Simulation summary

With r²SCAN, we obtain for SrGa4 [I4/mmm] a phonon energy below which half of the resistivity at 77 K lies of 8.8 meV.